First-principles data

Calculations on MoN₂F₄ (P-1, No. 2) with HSE06 yield a calculated band-gap energy of 2.2 eV. Calculations on the strontium tin vanadium oxide SrSnVO₅ (C2/c, No. 15) with r²SCAN+U yield an electric field gradient (EFG) Vzz at strontium nuclei of 11.9 ×10²¹ V/m², an EFG asymmetry (Sr) of 0.27, an absolute value of the nuclear quadrupole coupling constant of strontium of 87.6 MHz, a highest Sr NQR frequency of 14.5 MHz, an electric field gradient (EFG) Vzz at tin nuclei of -16.1 ×10²¹ V/m² and an EFG asymmetry (Sn) of 0.24. With r2SCAN, we obtain for Zr₈C₇Sb₂(0001) (P-3m1, No. 164) a surface energy γ of 0.1 J/m². Calculations on the Ca-Pt-In compound CaPtIn₆ (P4/mmm, No. 123) with r2SCAN yield a real part of the relative permittivity at 633 nm of -1.9 and an ε2 at 633 nm of 31. With HSE06, we obtain for Ti2CuAl3 (P-6m2) (remark: doubtful: it includes the strain energy of another functional's geometry) an E_form of -0.4 eV atom⁻¹. With r²SCAN with spin–orbit coupling, we obtain for electron transport in Ca₂NH (Fd-3m, No. 227) a maximum S²σ/τ at 300 K for abs(S) ≥ 100 μV/K of 5.6 ×10¹⁰ W/(m K² s). With TM, we obtain for the tin lead silicide Sn₂Pb₃Si₃ (Amm2, No. 38) (biaxial ε∥ = +0.75%, (001) plane) (remark: doubtful: the k-mesh, or the interpolation on it, may be too coarse) a D(E) averaged from about 0.2 eV below to about 0.2 eV above EF of 0.144 states/eV per atom. Calculations on AlGeTe₃ (P-31m, No. 162) with r²SCAN with spin–orbit coupling (remark: The undoped crystal's own electrons and holes change the coefficient by 10 μV/K or more up to 10¹⁸ per cm³ at 900 K, and the second set's often at heavier doping and lower temperature too. Those values hang on the gap, and on giving electrons and holes the same relaxation time. r2SCAN usually makes a gap too narrow. HSE06 gives these bands a gap of 1.39 eV) yield an undoped conductivity σ divided by scattering time τ at 600 K of 0.00011 ×10¹⁸ per Ω m s and an undoped conductivity σ divided by scattering time τ at 900 K of 0.010 ×10¹⁸ per Ω m s. Calculations on the barium indium selenide BaIn₂Se₄ (I422, No. 97) with r²SCAN+rVV10 yield an electric field gradient (EFG) Vzz at barium nuclei of 1.69 ×10²¹ V/m², an EFG asymmetry (Ba) of 0.00, an absolute value of the nuclear quadrupole coupling constant of barium of 9.64 MHz, a highest Ba NQR frequency of 4.82 MHz, an electric field gradient (EFG) Vzz at indium nuclei of -3.10 ×10²¹ V/m² and an EFG asymmetry (In) of 0.37. With AM05, we obtain for Mo₄SiC₂P (P-6m2, No. 187) a D(E) averaged from about 0.2 eV below to about 0.2 eV above EF of 0.612 states/eV per atom. With r2SCAN, we obtain for the Sr-Zn-Al compound SrZnAl₃ (Cmcm, No. 63) a worst-axis resistivity scaling figure of merit ρ0 × λ of 48.8 ×10⁻¹⁶ Ω m². With r2SCAN, we obtain for the Ag-Au-Al compound Ag₂AuAl (C2/m, No. 12) an imaginary part of the dielectric constant due to interband transitions at 3 eV of 7.3 and an imaginary part of the dielectric constant due to interband transitions at 5 eV of 4.1. With HSE06, we obtain for titanium in an interstitial position in rhombohedral Sb₂Te₃ (R-3m, No. 166) a ZPL for capture of a valence-band hole (initial charge state +2) of 0.25 eV, an E_rel (h⁺ capture at q = +2) of 0.26 eV, a mean energy of the phonons coupled to hole capture by a centre of charge +2 of 13 meV, a Huang–Rhys factor S (lower bound, hole capture, q = +2) of 21.1 and a classical hole capture barrier (q = +2) of 0.00 eV. With r2SCAN, we obtain for strontium ye'elimite (Sr₄Al₆O₁₂(SO₄)) (I-43m, No. 217) an energy above the convex hull of 9 meV per atom, an atomization energy per atom of 5.97 eV atom⁻¹ and a theoretical density of 3.11 g/cm³. Calculations on the sodium cobalt fluoride NaCo₂F₆ (C2/m, No. 12) with HSE06 yield a max. abs. magnetic moment per Co atom (within atomic spheres) of 2.97 μB and a max. abs. magnetic moment per F atom (within atomic spheres) of 0.14 μB. With r²SCAN+D3(BJ), we obtain for Au2BrI (P42cm) a min. optical phonon freq. at Γ (imag. as negative) of 19.35 cm⁻¹.